H₂K₃NpO₆ (Pccn) / harmonic phonons in HSE06 (as a correction to r2SCAN's) / vibrational entropy at 298 K by HSE06 288 J/(mol K) / harmonic heat capacity at 298 K by HSE06 224 J/(mol K) / lowest phonon among the waves that double the cell (negative if imaginary) by HSE06 26 cm⁻¹ / ratio of the lowest phonon gap's upper edge to its lower (1 if there is no gap) by HSE06 1.16 / highest phonon at Γ without the LO shift by HSE06 3748 cm⁻¹ / most imaginary phonon (negative, or 0 if there is none) by HSE06 0 cm⁻¹